First-principles data

r2SCAN meta-GGA gives VAu5 (P2/m, No. 10) a d_min(V–first shell) of 2.838 Å and a maximum distance from V to its first-shell neighbors of 2.904 Å.